Crystal; Symmetry; Method; D_calc [g/cc]
alpha-TiNBr; Pmmn; LDA; 4.54